Computed values

| Crystal | Space group | Functional | Result |
|---|---|---|---|
| ErTaO4 | P2/c | r²SCAN | mean Bader charge on erbium atoms 2.27 e; mean Bader charge on tantalum atoms 2.98 e; mean Bader charge on oxygen atoms -1.31 e |
| tetragonal LaZrCo | P4/nmm | r²SCAN | mean Bader charge on lanthanum atoms 0.86 e; mean Bader charge on zirconium atoms 1.07 e; mean Bader charge on cobalt atoms -1.93 e |
| monoclinic TiMn$_3$P$_2$ | C2/m | r²SCAN | mean Bader charge on titanium atoms 1.42 e; mean Bader charge on manganese atoms 0.40 e; mean Bader charge on phosphorus atoms -1.31 e |
| monoclinic SbCl$_5$ | P2$_1$/c | r2SCAN+rVV10 | mean Bader charge on antimony atoms 2.32 e; mean Bader charge on chlorine atoms -0.46 e |
| La2Rh4Ge3Si | P-4m2 | r²SCAN | mean Bader charge on lanthanum atoms 1.60 e; mean Bader charge on rhodium atoms -0.88 e; mean Bader charge on germanium atoms 0.01 e; mean Bader charge on silicon atoms 0.29 e |
| Ca6Ag2S | P21/c | r²SCAN | mean Bader charge on calcium atoms 1.21 e; mean Bader charge on silver atoms -2.79 e; mean Bader charge on sulfur atoms -1.69 e |
| TaNb6Ru5 | Cmmm | r²SCAN | mean Bader charge on tantalum atoms -0.03 e; mean Bader charge on niobium atoms 0.99 e; mean Bader charge on ruthenium atoms -1.18 e |
| rhombohedral Sc$_3$Mg$_3$Zn$_2$ | R3m | r²SCAN | mean Bader charge on scandium atoms 1.20 e; mean Bader charge on magnesium atoms 0.54 e; mean Bader charge on zinc atoms -2.61 e |
| cubic Fe$_3$Si | Pm$\bar{3}$m | r²SCAN | mean Bader charge on iron atoms 0.13 e; mean Bader charge on silicon atoms -0.39 e |
| rhombohedral Ta$_6$Nb | R$\bar{3}$ | r²SCAN | mean Bader charge on tantalum atoms -0.02 e; mean Bader charge on niobium atoms 0.14 e |
| rhombohedral LiNpNSe | R$\bar{3}$m | r²SCAN | mean Bader charge on lithium atoms 0.87 e; mean Bader charge on neptunium atoms 2.11 e; mean Bader charge on nitrogen atoms -1.55 e; mean Bader charge on selenium atoms -1.43 e |
| monoclinic YAg$_2$SnSe$_4$ | P2/m | r²SCAN | mean Bader charge on silver atoms 0.42 e; mean Bader charge on yttrium atoms 1.96 e; mean Bader charge on tin atoms 1.09 e; mean Bader charge on selenium atoms -0.97 e |